First-principles data

VCoP [Pnma] by DFT (r2SCAN) -> Young modulus 353 GPa, lateral contraction ratio ν 0.22, ρ 6.85 g/cm3, K 213 GPa, universal anisotropy 0.11, bulk-to-shear modulus ratio 1.48